Computed values

Zr2Sn3S3Se7 (space group Cm, no. 8), 2D sheet, 1 ML by r2SCAN+D3(BJ) => ⟨dNN⟩ 2.623 angstrom, out-of-plane distance between the outermost atoms 3.662 angstrom, unit cell dimension a 3.763 angstrom, b-axis length 32.81 angstrom
2H-CuScO2, Co_{Sc} defect by r2SCAN with HSE06 band edges => zero-phonon line energy E_ZPL for capture of a hole by the defect with charge -2 3.43 eV, Franck–Condon shift for hole capture at charge -2 0.43 eV, average phonon energy for hole capture in charge state -2 56 meV, S (Huang–Rhys, lower bound) for h⁺ capture at q = -2 7.6, classical barrier ΔEb for non-radiative hole capture in the -2 charge state 5.29 eV, peak emission energy Eem for hole capture at charge -2 (if radiative) 3.00 eV
MgFe2O(PO4)2 (space group Pnma, no. 62) by HSE06 => calculated minimum direct band gap 3.30 eV
Sr2TeCl2 (space group R-3m, no. 166), lattice parameters set to Sr2TeBr2 values by HSE06+D3 => bulk modulus B 6 GPa
CuNbO3F (space group P-1, no. 2) by r2SCAN => stiffness matrix element C24 15.3 GPa, stiffness matrix element C25 -1.0 GPa, stiffness matrix element C26 -57.6 GPa, stiffness matrix element C34 40.9 GPa, stiffness matrix element C35 28.5 GPa, stiffness matrix element C36 -23.4 GPa
Ta2Te (space group P4/nmm) by rev-vdW-DF2 => formation energy from the elements -0.20 eV atom⁻¹
VRh3 on diamond(110) by r2SCAN => interfacial energy γ 3.48 J/m²
YBeBO4 (space group I-4, no. 82) by r2SCAN => r2SCAN high-frequency relative permittivity 3.39
layered perovskite Ca2Nb2O7 (space group P21, no. 4), T = 600 K by r2SCAN => lattice thermal conductivity κL in the a direction 2.2 W/m·K, b-axis lattice thermal conductivity 1.7 W/m·K, κ_lat (c axis) 1.3 W/m·K
Pb3Sn2S5 (space group R-3m, no. 166) by HSE06 => calculated band gap 0.31 eV
MgCr3O(PO4)3 (space group P21/m, no. 11) by r2SCAN+U => distance to the convex hull 66 meV per atom, volumetric mass density 3.49 g/cm3
Mn2FeGa (space group F-43m, no. 216), -3% (001) biaxial strain, out-of-plane dimension fixed by PBEsol+DMFT => highest long-lived on-site d-electron moment in the paramagnetic (PM) phase 2.577 μB, max. instantaneous d moment 2.984 μB
Zr3GeO8 (space group I-42m, no. 121), at 4.5 GPa by PBEsol => me* 1.20 mₑ
Rb6GaAs3 (space group P21/m, no. 11) by r2SCAN+rVV10 => occupation n_4p per Rb atom 6.0, occupied Rb 4p band centre relative to the VBM -12.40 eV, occupation n_4s per Ga atom 1.1, occupied Ga 4s band centre relative to the VBM -6.40 eV, occupation n_4p per Ga atom 2.0, occupation n_4s per As atom 1.7
RbBaInAs2 (space group C2/m) by r2SCAN+rVV10 => Rb-site Vzz -5.43 ×10²¹ V/m², ηQ(Rb) 0.67, abs(CQ) for Rb 17.5 MHz, Rb NQR frequency ν_NQR (highest line) 9.41 MHz, Ba-site Vzz 13.5 ×10²¹ V/m², ηQ(Ba) 0.20
HfGe (space group Cmcm, no. 63) by r2SCAN+rVV10 => volumetric mass density 11.63 g/cm3, E_coh 6.08 eV atom⁻¹, density of states at the Fermi energy 0.287 per eV per atom
LaY4Au5 (space group P4/mmm, no. 123) by r2SCAN => interband contribution to ε2 at 0.5 eV 80, interband contribution to ε2 at 0.75 eV 47, interband contribution to ε2 at 1 eV 30, interband contribution to ε2 at 1.25 eV 15, interband contribution to ε2 at 1.5 eV 8.4, interband contribution to ε2 at 2 eV 8.5
Mg2RhGe (space group P63/mmc) by r2SCAN => atomic volume 17.3 Å³/atom
YCo2Sn (space group Fm-3m, no. 225) by PBEsol => lowest zone-center optical phonon frequency (negative if imaginary) 157.2 cm^-1
Ba2IrO3 (space group Immm, no. 71) by r2SCAN => stiffness matrix element C11 319 GPa, stiffness matrix element C12 65.3 GPa, stiffness matrix element C13 50.0 GPa, stiffness matrix element C22 138 GPa, stiffness matrix element C23 69.8 GPa, stiffness matrix element C33 195 GPa
YHf2Cu4Si4 (space group Immm, no. 71) by r2SCAN => formation energy from the elements -0.58 eV atom⁻¹
CaF2 (space group Fm-3m), La on Ca's site next to interstitial F by HSE06 (remark: shallow levels aren't counted) => maximum stable defect charge q 1 e
Pt2S5 (space group Pmmm, no. 47) by r2SCAN+rVV10 => optical transmission window width above the lowest-energy plasmon 0.00 eV, width of the spectral range with hyperbolic behavior 0.50 eV, chroma 9, perceptual lightness L* 68, a* value -2, b* -8
Zr3Pd2CuAl3 (space group P-62m, no. 189) by r2SCAN => N(EF) 0.49 per eV per atom